{"compound": "CuAu-ordered copper aluminum disulfide", "system": "aluminum-on-sulfur antisite", "method": "r2SCAN with HSE06 band edges", "0–0 transition energy for electron capture starting from charge state +1 [eV]": 1.62, "reorganisation energy λ for electron capture by a centre of charge +1 [eV]": 0.25, "mean phonon energy ħω for electron capture at q = +1 [meV]": 33, "lower bound on the Huang–Rhys factor S for electron capture in charge state +1": 7.4, "classical CC-diagram barrier to nonradiative electron trapping by a defect of charge +1 [eV]": 1.93, "free-to-bound emission peak (radiative electron capture, initial q = +1) [eV]": 1.38}
{"compound": "Rb3KNa2Br6", "space_group": "C2/m", "method": "r2SCAN+rVV10", "CBM effective mass [m_0]": 0.37}
{"compound": "Sr2NiTeO6", "space_group": "I4/m", "system": "(101) surface", "method": "r2SCAN+U", "specific surface energy [J/m^2]": 1.2}
{"compound": "BaSrZn", "space_group": "I4mm", "system": "(103) surface, ending in Sr over Zn and, on the other side, ending in Ba over Zn", "method": "r²SCAN", "surface energy γ̄ (mean of top and bottom surfaces) [J/m^2]": 0.47, "average isotropic surface stress (positive = tensile) [N/m]": 0.1}
{"compound": "NbRh4Ga3", "space_group": "Pmma, #51", "method": "r²SCAN", "principal EFG component Vzz at the Nb site [×10²¹ V/m²]": 0.59, "η of the EFG at Nb": 0.45, "Nb quadrupolar coupling magnitude [MHz]": 4.56, "highest ν_NQR(Nb) [MHz]": 0.747}
{"compound": "SrMgCu2Ag2", "space_group": "P-3m1, #164", "method": "HSE06", "bulk elastic modulus [GPa]": 50}
{"compound": "Zr4Ag3Au", "space_group": "P4mm", "method": "r²SCAN", "intraband plasma frequency [eV]": 4.01, "Fermi-surface rms average of vF [×10⁵ m/s]": 4.77, "ρλ [×10⁻¹⁶ Ω m²]": 15.5, "ωp,min [eV]": 3.79, "largest intraband plasma frequency [eV]": 4.11, "figure of merit ρλ along the optimal transport axis [×10⁻¹⁶ Ω m²]": 14.9}
{"compound": "SrCa2MoN4", "space_group": "Pmn21", "system": "at 8 GPa", "method": "LDA", "calculated lowest direct bandgap [eV]": 2.629}